MgLaSb₂ (space group Pbcm) / r²SCAN / degree of current spin polarization (negative when minority-spin dominated): 0.00 % / lowest intraband plasma frequency over all polarization directions: 0.82 eV / largest r2SCAN plasma frequency ωp over all directions: 5.01 eV / ρ × λ: 50.1 10⁻¹⁶ Ω m² / minimum ρλ over the transport axes: 21.0 10⁻¹⁶ Ω m² / ρλ figure of merit along the least favorable axis: 279.6 10⁻¹⁶ Ω m²
fluorite-type nickel disilicide / r²SCAN / degree of current spin polarization (negative when minority-spin dominated): 0.00 % / lowest intraband plasma frequency over all polarization directions: 5.46 eV / highest Drude plasma frequency along any direction: 5.46 eV / ρ × λ: 13.6 10⁻¹⁶ Ω m² / minimum ρλ over the transport axes: 13.6 10⁻¹⁶ Ω m² / ρλ figure of merit along the least favorable axis: 13.6 10⁻¹⁶ Ω m²
hR24-tungsten triboride / r²SCAN / degree of current spin polarization (negative when minority-spin dominated): 0.00 % / lowest intraband plasma frequency over all polarization directions: 3.13 eV / highest Drude plasma frequency along any direction: 3.36 eV / ρ × λ: 31.7 10⁻¹⁶ Ω m² / minimum ρλ over the transport axes: 30.8 10⁻¹⁶ Ω m² / ρλ figure of merit along the least favorable axis: 32.2 10⁻¹⁶ Ω m²
Sn₂CuRh₂ (space group Pmma) / r2SCAN+rVV10 / degree of current spin polarization (negative when minority-spin dominated): 0.00 % / vF (rms): 5.53 10⁵ m/s / lowest intraband plasma frequency over all polarization directions: 3.43 eV / ρ × λ: 13.9 10⁻¹⁶ Ω m² / minimum ρλ over the transport axes: 9.1 10⁻¹⁶ Ω m² / ρλ figure of merit along the least favorable axis: 20.3 10⁻¹⁶ Ω m²